Computed values

Bi2RuO6 [C2/c] by HSE06 => calculated direct band gap 1.86 eV
Ga₂S₃Se₂ [C2/m, #12] by HSE06+D3(BJ) => volume per atom 21.6 Å3/atom
Ba₂CuPd [R3m, #160] by r2SCAN+rVV10 => small-sphere absorption in water over the 400–700 nm range 26 μm²/μm³, small-sphere absorption in water over the 700–1350 nm range 11 μm²/μm³
O₃Pm₂ [P3̄m1, #164] by r2SCAN shifted to the HSE06 gap (remark: 4f levels left out) => direct absorption onset at α = 1 μm⁻¹ 6.01 eV, calculated onset–gap separation (E_onset − E_gap) 0.67 eV, direct absorption onset at α = 10 μm⁻¹ 6.16 eV, α_dir(589 nm) 0.00 per μm, ideal solar conversion efficiency of a 0.5 micron thick PV cell without phonon-assisted absorption 0.0 %
LiNiAsO4 [Pnma] by r2SCAN+U => heat of formation -1.69 eV/atom
LaNiZn2 [Cmcm] by r2SCAN => product of resistivity and electron mean free path along the least favourable axis 27.4 ×10⁻¹⁶ Ω m²
weberite Ca₂O₇Sb₂, temperature: 300, mass of: Ca, mass: 207.2 by Boltzmann equation in the hybrid HSE06, with Ca's mass set to 207.2 => relative coherence contribution to the lattice thermal conductivity at 300 K (BTE, HSE06, mass of one element modified) 30.00 %, proportion of heat-carrying phonon scattering due to 4-phonon interactions at 300 K (Peierls-Boltzmann equation, HSE06 hybrid functional, one element assigned a different mass) 20.0 %, Λ50% of κL accumulation (300 K, BTE, HSE06, one element's mass changed) 1.8 nm, κL along a at 300 K (HSE06 BTE, one element's mass changed) 1.69 W/m-K, κL along b at 300 K (BTE, HSE06, one element's mass modified) 1.96 W/m-K, c-axis κL at 300 K (HSE06, phonon BTE, one element's mass modified) 1.50 W/m-K
Ca₂Ga₂LaNi₄ [C2/m, #12] by r2SCAN => La quadrupolar coupling magnitude 68.6 MHz, highest nuclear quadrupole resonance frequency of lanthanum 14.6 MHz, zz component of the Ga electric-field-gradient tensor in its principal axis system 10.1 ×10²¹ V/m², EFG asymmetry parameter η at the Ga site 0.26, Ga quadrupolar coupling magnitude 41.6 MHz, highest nuclear quadrupole resonance frequency of gallium 21.0 MHz
inverse spinel CuGa₂O₄ [Imma, #74], at 600 K by r2SCAN => intragrain lattice thermal conductivity along a for a grain size of 100 nm 7.0 W/m-K, single-grain lattice thermal conductivity κl (b axis, 100 nm grain) 7.8 W/m-K, intragranular κ_lat along the c axis (grain size 100 nm) 4.3 W/m-K
AsLiO₅Ti [Pnma, #62] by HSE06 => ε∞ 3.42, lowest Γ-point optical vibrational wavenumber 64 cm-1, highest phonon frequency at Γ with the non-analytical term correction 1030 cm-1
Mo5Ge3 [I4/mcm], no spin by r2SCAN => ρ 9.64 g cm⁻³, cohesive energy (E_coh) 5.08 eV/atom, N(EF) 0.531 per eV per atom
CrO₆Pd₂(011̄) surface [P1̄, #2], outermost layer 3 O, subsurface Pd₂Cr, from the bulk band edges by HSE06 => CBM depth below vacuum 7.23 eV
F₄LuNa [P4/nbm, #125] by r2SCAN => volume per atom 12.7 Å3/atom
L21 AlNbRu₂, +1.5% uniaxial strain along [111] by PBEsol => frequency of the lowest Γ-point optical mode (negative values denote imaginary frequencies) 194.4 cm-1
AgCa₂Rh₅Si₂ [P4/mbm, #127] by r2SCAN => CIELAB lightness L* 80, redness (a*) -1, b* value 10, CIE 1976 a,b chroma 10
BaGe₂ [Pnma, #62], phosphorus atom occupying a germanium lattice site, site 4c at 0.2 0.25 0.46, in the growth that favours it most by r2SCAN with HSE06 band edges (remark: further charges may be stable) => formation energy for EF in the middle of the band gap 0.39 eV